Computed values

[r2SCAN + spin-orbit coupling] ordered Bi2Se0.5S2.5 (C2/m, #12) (remark: The undoped crystal's own electrons and holes change the coefficient by 10 μV/K or more up to 10¹⁸ per cm³ at 300 K, up to 10²⁰ at 600 K and up to 10²⁰ at 900 K, and the second set's often at heavier doping and lower temperature too. Those values, of which some even have their sign reversed, hang on the gap, and on giving electrons and holes the same relaxation time. r2SCAN usually makes a gap too narrow. HSE06 gives these bands a gap of 0.44 eV): undoped electrical conductivity over relaxation time along the best-conducting direction at 300 K = 0.090 ×10¹⁸ per Ω m s, undoped electrical conductivity over relaxation time along the best-conducting direction at 600 K = 2.5 ×10¹⁸ per Ω m s, undoped electrical conductivity over relaxation time along the best-conducting direction at 900 K = 8.9 ×10¹⁸ per Ω m s, undoped electrical conductivity over relaxation time along the second principal axis at 300 K = 0.039 ×10¹⁸ per Ω m s, undoped electrical conductivity over relaxation time along the second principal axis at 600 K = 1.3 ×10¹⁸ per Ω m s, undoped electrical conductivity over relaxation time along the second principal axis at 900 K = 5.4 ×10¹⁸ per Ω m s
[r2SCAN] Hf2Fe3Ge (R-3m): magnitude of m_s(Hf) with SOC = 0.49 μB, magnitude of m_s(Fe) with SOC = 2.16 μB, total spin moment (SOC included) = 4.45 μB per formula unit
[r2SCAN] iridium antimonide (IrSb2) (P2_1/c, #14): elastic stiffness constant C11 = 230 GPa, elastic stiffness constant C12 = 70.1 GPa, elastic stiffness constant C13 = 71.5 GPa, elastic stiffness constant C22 = 297 GPa, elastic stiffness constant C23 = 62.3 GPa, elastic stiffness constant C33 = 240 GPa
[HSE06] Mg3Pd4In2 intermetallic (P-3m1, #164), Sn on the In site (Sn_{In}), substitution level 1/8: substitutional energy = -0.05 eV
[r2SCAN] CoPt2Sn4 (R-3m): E_f = -0.32 eV/atom
[r2SCAN] sodium strontium tantalum oxide (Na3Sr2TaO6) (C2/m, #12): maximum phonon frequency = 673 1/cm, phonon band centre = 287 1/cm, Debye temperature from the mean lattice vibrational frequency = 550 K, widest gap in the phonon density of states = 59 1/cm, zero-point energy = 53.3 meV/atom, mass-specific isochoric heat capacity at 298 K = 0.479 J/(g K)
[r2SCAN] VNi15Cu4 intermetallic (P4/mmm, #123): average Bader charge of V = 1.17 e, average Bader charge of Ni = -0.09 e, average Bader charge of Cu = 0.04 e
[r2SCAN] SrPbGeSe4 (Ama2, #40): cell volume per atom = 29.2 A^3/atom
[LDA] sodium palladium hydride (Na2PdH4) (I4/mmm, #139): cell volume per atom = 12.1 A^3/atom
[r2SCAN+rVV10] InBr (I41/amd): valence-band separation E_v1 − E_v2 = 0.76 eV
[rev-vdW-DF2] La2Pd4As3P (P-4m2, #115), Ag on the Pd site (Ag_{Pd}) (site 1 of 3), substitution level 1/16: density of states within about 0.4 eV of the Fermi energy = 0.347 states/eV per atom
[r2SCAN + spin-orbit coupling] LaCuS2 (P21/c), holes: peak relaxation-time-normalized power factor at 300 K with S at least 100 μV K⁻¹ in absolute value = 4.5 ×10¹⁰ W/(m K² s), peak relaxation-time-normalized power factor at 600 K with S at least 100 μV K⁻¹ in absolute value = 15 ×10¹⁰ W/(m K² s)
[r2SCAN] cesium rubidium potassium fluoride (Cs2Rb6KF) (P1, #1): energy above the hull (EAH) = 61 meV/atom, E_coh = 1.29 eV/atom, crystal density = 1.69 g/cc
[r2SCAN] Na3RhCl6 (P-31c): cell volume per atom = 24.0 A^3/atom
[r2SCAN] Zr5Rh4Zn intermetallic (P4/mmm, #123): Im ε_inter at ħω = 3 eV = 11, Im ε_inter at ħω = 5 eV = 11
[r2SCAN+rVV10 with HSE06 band edges] HfO2(001) (P4_2/nmc)/CaSnO3(010) (Pnma) heterojunction: E_v(HfO2) - E_v(CaSnO3) = -0.03 eV, E_c(HfO2) - E_c(CaSnO3) = 2.06 eV
[r2SCAN] Pd2Ag intermetallic (I4/mmm, #139): volume-normalized absorption cross section of a small nanosphere in water (400–700 nm) = 20 μm²/μm³, volume-normalized absorption cross section of a small nanosphere in water (700–1350 nm) = 4.4 μm²/μm³
[GFN1-xTB (tight binding)] Ag8Cu intermetallic (P-3m1, #164): G_VRH = 22.53 GPa, E_Hill = 63.27 GPa, elastic stiffness c11 = 141.0 GPa, elastic stiffness c12 = 93.69 GPa, elastic stiffness c13 = 91.24 GPa, elastic stiffness c33 = 153.1 GPa
[r2SCAN] MgZn2-type ScRe2: crystal density = 13.48 g/cc, E_coh = 6.75 eV/atom, DOS at the Fermi level = 0.658 per eV per atom
[r2SCAN] La2PdAg2 (Amm2): mean Bader atomic volume of lanthanum = 23.8 Å3, mean Bader atomic volume of palladium = 24.6 Å3, mean Bader atomic volume of silver = 27.1 Å3
[r2SCAN+U] Mn2(CO3)3 (P1): valence band edge splitting ΔE_v between spin channels = 0.89 eV, absolute difference between majority- and minority-spin CBM energies = 0.35 eV
[rev-vdW-DF2] InSb2Te2Se2 (P2/m, #10): density of states within about 0.4 eV of the Fermi energy = 0.356 states/eV per atom, E_mix (ref. InSb2Te4 and InSb2Se4, both R-3m) = 14.46 meV/atom
[r2SCAN] Sr2CuWO6 (I4/m): distance between the nearest tungsten and oxygen atoms = 1.92 Å, distance between the nearest copper and oxygen atoms = 1.96 Å, distance between the nearest strontium and oxygen atoms = 2.64 Å
[r2SCAN + spin-orbit coupling] CaTiO3 (Imma): electronic band gap at the r2SCAN+SOC level = 2.64 eV; vs experimental value: CaTiO3 (Pnma): band gap = 3.5 eV (powder)
[r2SCAN] KAlSeTe (I212121), +1.2% uniaxial strain along [010]: unit cell dimension a = 7.299 Å, b-axis length = 7.719 Å, c = 9.307 Å, crystal density = 3.454 g/cc, average nearest-neighbor distance = 2.698 Å, minimum first-shell coordination distance d_min of Te = 2.628 Å
[r2SCAN] InGaSbAs (Pmm2): cell volume per atom = 28.6 A^3/atom
[r2SCAN+rVV10] lanthanum ruthenium telluride (La6RuTe5) (C2/m, #12): elastic stiffness constant C11 = 88.8 GPa, elastic stiffness constant C12 = 26.9 GPa, elastic stiffness constant C13 = 37.8 GPa, elastic stiffness constant C22 = 85.8 GPa, elastic stiffness constant C23 = 34.7 GPa, elastic stiffness constant C33 = 75.8 GPa
[r2SCAN+rVV10] Hf4PTe5 (C2/m, #12): per-atom electron population of the occupied Te(5p) states = 4.4, occupied Te 5p band centre relative to E_F = -2.99 eV
[r2SCAN+rVV10] Co2Al9(101) (P2_1/c) on top of AlGaAs2(100) (P-4m2) [zincblende (110)]: minimum interfacial distance = 2.31 Å, interface dipole = -0.38 eV
[r2SCAN + spin-orbit coupling] Ag2ZnSnTe3S (Cm, #8), negative charge carriers (e⁻) (remark: The undoped crystal's own electrons and holes change the coefficient by 10 μV/K or more up to 10¹⁸ per cm³ at 300 K, up to 10¹⁹ at 600 K and up to 10²⁰ at 900 K, and the second set's often at heavier doping and lower temperature too. Those values hang on the gap, and on giving electrons and holes the same relaxation time. r2SCAN usually makes a gap too narrow. HSE06 gives these bands a gap of 0.39 eV): Seebeck coefficient at 300 K and a carrier concentration of 1e+18 cm⁻³ = -83 μV K⁻¹, Seebeck coefficient at 300 K and a carrier concentration of 1e+19 cm⁻³ = -120 μV K⁻¹, Seebeck coefficient at 300 K and a carrier concentration of 1e+20 cm⁻³ = -63 μV K⁻¹
[r2SCAN] zirconium tungsten nitride (Zr3WN6) (Cmc2_1, #36) (remark: signs depend on the cell's orientation): linear electro-optic coefficient r23 = -3.81 pm/V, linear electro-optic coefficient r33 = 3.36 pm/V, linear electro-optic coefficient r42 = -2.03 pm/V, linear electro-optic coefficient r13 = -1.35 pm/V, linear electro-optic coefficient r51 = -1.05 pm/V
[r2SCAN] Tb3Ni6Ga2 intermetallic (Im-3m, #229): volume-normalized absorption cross section of a small nanosphere in water (400–700 nm) = 18 μm²/μm³, volume-normalized absorption cross section of a small nanosphere in water (700–1350 nm) = 3.9 μm²/μm³